DFT results

(102) Ag2BeSnSe4 surface (space group I-4), top layer Se, then Ag2BeSnSe2, from the bulk band edges
functional: r2SCAN+rVV10
E_vac − E_CBM: 4.9 eV

(001) Ba6Bi2Te3O18 surface (space group Immm), top layer 2 O, then BiTeO2, from the bulk band edges
functional: DFT-r2SCAN
E_vac − E_CBM: 3.5 eV

C18H12Lu2O14 (space group P-1), (110) surface, ending in half a plane of H2O2 over H, half a plane of H2O2 and 2 C, from the bulk band edges
functional: DFT-HSE06
E_vac − E_CBM: 3.4 eV

As2Se2S (space group C2/m), (201) surface, ending in Se over S, from the bulk band edges
functional: DFT-HSE06
E_vac − E_CBM: 4.4 eV

(100) In2Ga2AlAs5 surface (space group I-4m2), film thickness 4.1 Å
functional: DFT-HSE06
E_vac − E_CBM: 3.6 eV

(100) K2SnBr6 surface (space group P4/mnc), top layer half a layer of Br, then half a layer of Br and K2SnBr2, from the bulk band edges
functional: r2SCAN+rVV10
E_vac − E_CBM: 5.2 eV

(112) tetragonal SrWO4 surface, top layer O, then O, from the bulk band edges
functional: DFT-r2SCAN
E_vac − E_CBM: 2.7 eV

TlCuHfSe3 (space group Cmcm), (011) surface, ending in Cu over Se, from the bulk band edges
functional: DFT-HSE06
E_vac − E_CBM: 4.0 eV

(13-3) Ba9La2S12 surface (space group C2/m), top layer 2 S, then Ba9La2S8, from the bulk band edges
functional: DFT-HSE06
E_vac − E_CBM: 2.0 eV

(011) NiWO4 surface (space group P2/c), top layer O, then Ni, from the bulk band edges
functional: r2SCAN+U
E_vac − E_CBM: 3.5 eV

(010) ordered Hg0.5Cd0.5Se surface (space group Pmn21), top layer half a layer of HgSe, then CdSe, from the bulk band edges
functional: DFT-HSE06
E_vac − E_CBM: 5.7 eV

Ag2MgSnS4 (space group I-4), (112) surface, ending in half a plane of S over Ag2MgSn, from the bulk band edges
functional: DFT-HSE06
E_vac − E_CBM: 5.7 eV

(010) BeCdSe2 surface (space group Pmc21), film thickness 13.9 Å
functional: SCAN+rVV10
E_vac − E_CBM: 3.6 eV

(101) HfO2 surface (space group P42/nmc), film thickness 14.6 Å
functional: HISS+SOC
E_vac − E_CBM: 1.7 eV
lab value: HfO2 (phase not stated): surface electron affinity = 2.7 eV

(0001) MgNiO3 surface (space group R-3), top layer Mg, then 3 O, from the bulk band edges
functional: r2SCAN+U
E_vac − E_CBM: 6.5 eV

(112) MnCrO4 surface (space group Cmcm), top layer O, then O, O and CrO, from the bulk band edges
functional: DFT-HSE06
E_vac − E_CBM: 5.5 eV

(101) AgZn2AlS4 surface (space group I-42m), top layer half a layer of Ag, then S, from the bulk band edges
functional: DFT-HSE06
E_vac − E_CBM: 3.6 eV

(100) Cd2Sn2SbP3 surface (space group C2), top layer half a layer of SbP, then Sn, from the bulk band edges
functional: DFT-HSE06
E_vac − E_CBM: 4.5 eV

(100) Hg2Cd3SeS4 surface (space group I-4m2), top layer Hg2Cd3SeS4, then Hg2Cd3SeS4, from the bulk band edges
functional: r2SCAN+rVV10
E_vac − E_CBM: 5.4 eV

Ag2TeO3 (space group P21/c), (010) surface, ending in O over Ag, from the bulk band edges
functional: DFT-r2SCAN
E_vac − E_CBM: 4.4 eV

(0001) BaZnO2 surface (space group P3121), top layer half a layer of Ba, then O, from the bulk band edges
functional: DFT-r2SCAN
E_vac − E_CBM: 1.4 eV

Sr2RhF8 (space group C2/m), (110) surface, ending in F over Sr, from the bulk band edges
functional: DFT-r2SCAN
E_vac − E_CBM: 6.0 eV

(001) MgGe(PO4)2 surface (space group C2/m), top layer half a layer of Ge, then O, from the bulk band edges
functional: DFT-HSE06
E_vac − E_CBM: 1.6 eV

(10-11) V2Fe3Ge2 surface (space group R3m), top layer half a layer of Ge, then Fe, V, Fe, Ge and Fe, from the bulk band edges
functional: DFT-HSE06
E_vac − E_CBM: 3.7 eV